Computed values

CoAl4B2O10 [P21/c, No. 14] / r²SCAN+U / θ_CW: 0.60 K
TaTiNb2Zn12 [I4/mmm, No. 139] / GGA-PBEsol / ΔH_f: -0.16 eV per atom
ordered YGa1.5Al0.5 [Cm, No. 8] / r²SCAN / shear modulus of elasticity: 57.0 GPa / E: 138 GPa / Poisson coefficient: 0.22 / calculated density: 5.64 g/cm³ / B: 80.4 GPa / Ranganathan–Ostoja-Starzewski anisotropy index: 0.43
LaCuAuGa2 [I-4m2, No. 119] / PET-OMAD-S (machine-learned potential) / mean atomic volume: 19.1 Å3/atom
Ba3AlN3 [Cmce] / a learned potential, on a structure that the potential relaxed and DFT didn't / MLIP-relaxed volume (no DFT relaxation): 19.05 Å3/atom / formation energy from a machine-learning potential on its own relaxed structure without DFT relaxation: -0.793 eV per atom / machine-learned force field energy above the hull of competing phases (MLFF-optimised geometry, not optimised by DFT): 94 meV atom⁻¹
ZnSc6Se3S2 [C2/m, No. 12] / r²SCAN / Zn 3d contribution to N(E_F) in states per eV per Zn atom: 0.020 / Sc 3d contribution to N(E_F) in states per eV per Sc atom: 0.61 / Se 4p contribution to N(E_F) in states per eV per Se atom: 0.070 / S 3p contribution to N(E_F) in states per eV per S atom: 0.037
a-Al0.76B0.18Si0.06O1.53 / r²SCAN (remark: a learned potential made the glass) / total dielectric constant (electronic + ionic): 7.83
RbLiS [P4/nmm, No. 129] / GW (G0W0@r²SCAN) / calculated smallest direct band-gap energy E_g,dir: 4.89 eV / quasiparticle residue at the top of the valence band: 0.78 / quasiparticle renormalization factor Z at the CBM: 0.84 / calculated SOC-corrected band gap: 4.80 eV / calculated SOC-corrected minimum direct gap: 4.86 eV
bismuth thiophosphate [Ibca, No. 73], S monovacancy, 16f lattice site located at 0.1, 0.11, 0.5 / r²SCAN+rVV10 with HSE06 band edges (remark: further charges may be stable) / E_ZPL (electron capture, initial charge +1): 1.24 eV / structural relaxation energy after a defect of charge +1 captures an electron: 1.03 eV / average phonon energy ⟨ħω⟩ for electron trapping at a defect of charge +1: 31 meV / lower bound on the electron–phonon coupling strength (Huang–Rhys S) for electron capture at defect charge +1: 33.2 / classical barrier for electron capture by multiphonon emission at a center of charge +1: 0.01 eV
RbAgHfTe3 [P21/m, No. 11] / r²SCAN+rVV10 / bulk-to-shear modulus ratio: 2.00 / longitudinal sound velocity v_L: 2.65 km/s / transverse acoustic velocity: 1.45 km/s / mean sound velocity v_m: 1.62 km/s / Θ_D: 152 K / κ_L,min: 0.31 W/(m·K)
half-Heusler VFeSb(100) on top of rock-salt magnesium oxide (100) / r²SCAN+rVV10 with HSE06 band edges / valence band offset (film relative to the substrate): 2.49 eV / conduction band offset (film relative to the substrate): -2.75 eV
BaAu2SnSe3S [P1, No. 1], calculated at 300 K / r²SCAN+rVV10 / lattice thermal conductivity κ_L in the a direction: 0.73 W/(m·K) / b-axis lattice thermal conductivity: 0.78 W/(m·K) / phonon thermal conductivity parallel to c: 0.80 W/(m·K)
stibnite (antimony trisulfide), Cr replacing Sb, 4c site (0.35, 0.25, 0.97) / r²SCAN+rVV10 with HSE06 band edges / unpaired electron count at charge 0: 3 / unpaired electron count at charge -1: 4
CdAl4As4S [R3m, No. 160], electrons in the conduction band / r²SCAN + spin-orbit coupling / (S²σ/τ)_max at T = 300 K: 9.6 ×10¹⁰ W/(m K² s) / (S²σ/τ)_max at T = 600 K: 25 ×10¹⁰ W/(m K² s) / (S²σ/τ)_max at T = 900 K: 42 ×10¹⁰ W/(m K² s)
Zr4CuP [P4/mcc, No. 124], (100) surface, top layer a half layer of Cu, then Zr / r²SCAN / mean of the two principal surface stresses (tension positive): 1.9 N/m
Cr3W(PO4)6 [P1] / r²SCAN+U and HSE06 (remark: signs depend on the cell's orientation) / d31 coefficient: -3.5 pC/N / d32 coefficient: 0.4 pC/N / d33 coefficient: 2.1 pC/N / d34 coefficient: 3.2 pC/N / d35 coefficient: 4.1 pC/N / d36 coefficient: -0.2 pC/N
Ti2RhCu [I4/mmm, No. 139] / r²SCAN / mean atomic volume: 14.5 Å3/atom
C8H20N2O2S [C2/c, No. 15] / r²SCAN+rVV10 / electron effective mass along a direction 2° from [100]: 0.96 m_0 / electron mass parallel to the b-axis: 1.6 m_0 / conduction-band effective mass at 2° from the normal to the (001) plane: 2.9 m_0
Ag3InP2O8 [C2/m], +3% biaxial strain in the (001) plane, other dimensions held / GGA-PBEsol (remark: doubtful) / hole effective mass m_h* harmonically averaged over directions: 4.800 m_0
Sr4AgAu3 [Pmm2, No. 25] / r²SCAN / elastic constant C44: 22.6 GPa / elastic constant C55: 17.6 GPa / elastic constant C66: 21.0 GPa
PbP6N12H4 [Fmm2] / r²SCAN / CBM effective mass: 1.90 m_0
BaWN3 [P21/c] / r²SCAN / average Bader volume per Ba atom: 24.3 Å^3 / average Bader volume per W atom: 12.8 Å^3 / average Bader volume per N atom: 15.6 Å^3
Cu2SiS3 [Imm2, No. 44] / HSE06 + spin-orbit coupling / intrinsic conductivity per unit relaxation time (σ/τ) at T = 600 K: 0.00021 ×10¹⁸ per Ω m s / intrinsic conductivity per unit relaxation time (σ/τ) at T = 900 K: 0.014 ×10¹⁸ per Ω m s
La2MgAl3 [R-3m, No. 166] / r²SCAN / calculated density: 4.51 g/cm³ / energy relative to competing phases: 0 meV atom⁻¹ / E_coh: 3.84 eV per atom / DOS at E_F: 0.52 per eV per atom